compound  symmetry  case  theory  result
orthorhombic Ca6RhPd5  Cmmm, no. 65  -  r2SCAN meta-GGA  interband ε2 (3 eV) 4.9; interband ε2 (5 eV) 3.2
monoclinic Sr2AgGaN  P2_1/m, no. 11  -  HSE06 hybrid DFT  computed band gap 0.0 eV
HfCrCo4  F-43m  -  r2SCAN meta-GGA  sizes of spin moments (with spin-orbit coupling, Hf) 0.24 μB; sizes of spin moments (with spin-orbit coupling, Cr) 3.24 μB; sizes of spin moments (with spin-orbit coupling, Co) 1.81 μB; net spin moment (with spin-orbit coupling) 9.75 μB per formula unit
tetragonal CaRh2Sn2  P4/nmm, no. 129  -  r2SCAN meta-GGA  absorption of a small sphere in water (400 to 700 nm) 28 μm²/μm³; absorption of a small sphere in water (700 to 1350 nm) 5.1 μm²/μm³
monoclinic HfSTe  P2_1/m, no. 11  neutral Cu at an interstitial site (Cu_i), 24-atom cell  r2SCAN+D3(BJ)  computed gap between filled and empty levels 0.000 eV
hexagonal HfTa2W4  P6_3/mmc, no. 194  -  r2SCAN meta-GGA  magnetic moment 0.0 μB per atom
Ag6Au  R-3m  -  r2SCAN meta-GGA  reflectance (450 nm) 78 %; reflectance (550 nm) 95 %; reflectance (633 nm) 96 %; reflectance (650 nm) 96 %
P63/mmc Ta2AlC(0001) on Pnma Ca2Ge(001)  -  -  r2SCAN+rVV10  shortest distance across 2.78 Å; interface dipole 2.43 eV